r2SCAN+U+rVV10 predicts that triclinic Co5 Mg1 Mn1 O12 (P1, #1) has a layer strain upon isolation from the bulk of 0.0 %, an interlayer d-spacing of the bulk of 9.22 angstrom and a minimum interlayer atom–atom distance of 2.95 angstrom.

r2SCAN+rVV10 predicts that trigonal Cl3 I4 Sb3 Te1 (P3m1, #156) has a layer strain upon isolation from the bulk of 0.0 %, an interlayer d-spacing of the bulk of 6.68 angstrom and a minimum interlayer atom–atom distance of 3.95 angstrom.

r2SCAN+rVV10 predicts that tetragonal As1 Si1 Te2 Ti2 (P-4m2, #115) has a layer strain upon isolation from the bulk of -0.2 %, an interlayer d-spacing of the bulk of 9.75 angstrom and a minimum interlayer atom–atom distance of 4.09 angstrom.